DFT results

r2SCAN+rVV10 predicts that VW2 in C2/m has a unit cell volume of 178.3 Å³ and a number of formula units Z of 4.
MACE-MPA-0 (machine-learned potential) predicts that monoclinic FeMn3B3C in Pm has a unit cell volume of 60.95 Å³ and a number of formula units Z of 1.
r2SCAN meta-GGA predicts that monoclinic Cu4Ca2SeS3 in Cm has a unit cell volume (20 atoms) of 353.8 Å³ and a volume per atom of 17.69 Å³.
vdW-DF3-opt2 predicts that tetragonal CuSrGe3 in I4mm has a unit cell volume (10 atoms) of 198.6 Å³.
PET-OMat-S (machine-learned potential) gives full-Heusler SnPd2Hf a unit cell volume of 288.3 Å³ and a number of atoms in the cell of 16.
r2SCAN+rVV10 predicts that hexagonal SnHf3 in P63/mmc has a unit cell volume (8 atoms) of 169.6 Å³.
r2SCAN meta-GGA predicts that tetragonal Pt2RbGe2 in I4/mmm has a unit cell volume (10 atoms) of 239.6 Å³ and a volume per atom of 23.96 Å³.
r2SCAN+rVV10 predicts that Lu2Cr2CSi2 in Fmmm has a unit cell volume (28 atoms) of 421.9 Å³.
r2SCAN meta-GGA predicts that tetragonal AgMgKTe2 in I-4m2 has a unit cell volume of 310.9 Å³ and a number of formula units Z of 2.
DFT (PBEsol) predicts that tetragonal Ga5IrU in P4/mmm has a unit cell volume of 122.9 Å³ and a number of formula units Z of 1.
r2SCAN meta-GGA predicts that KTlCl2 in Fm-3m has a unit cell volume of 443.0 Å³ and a number of atoms in the cell of 16.
r2SCAN+rVV10 predicts that triclinic MoNaO2 in P-1 has a unit cell volume (16 atoms) of 167.2 Å³.